Calculated properties

compound & space group & functional & result \\
\hline
Ag1 Bi1 Fe2 O8 & P1 & r2SCAN & cell volume V 152.3 Å³; number of formula units Z 1 \\
Ge3 La1 Nb1 & P6_3/mmc & r2SCAN & cell volume V 208.0 Å³; number of formula units Z 2 \\
Be1 Cu1 Pt2 & P4/mmm & r2SCAN & cell volume V (Z = 1) 49.56 Å³ \\
Mo1 Te4 W1 & P-6m2 & rVV10 & cell volume V 159.6 Å³; number of formula units Z 1 \\
KTP-type TlTiO(AsO4) & - & HSE06 & cell volume V (Z = 8) 958.1 Å³ \\
PX-phase PbTiO3 & - & HSE06 & cell volume V (Z = 8) 591.6 Å³; volume per atom 14.79 Å³ \\
Cd1 O8 Pd4 & R-3m & SevenNet-l3i5 (machine-learned potential) & cell volume V (hexagonal axes, Z = 3) 558.5 Å³; volume per atom 14.32 Å³ \\
SnSi3O8 & C2/m & rigid-ion Morse (force field) & cell volume V 220.1 Å³; number of formula units Z 2 \\
Al1 In1 O3 & R-3 & r2SCAN & cell volume V (hexagonal axes) 315.3 Å³; number of atoms in the cell 30 \\
O6 Pb2 Ti1 Zr1 & P4/mmm & r2SCAN & cell volume V 133.7 Å³; number of atoms in the cell 10; volume per atom 13.37 Å³ \\
Al4 Ga2 Sr1 & Cmmm & TM & cell volume V 269.3 Å³; number of atoms in the cell 14 \\
FeSi-type CoGe & - & HISS & cell volume V 92.44 Å³; number of formula units Z 4; volume per atom 11.56 Å³ \\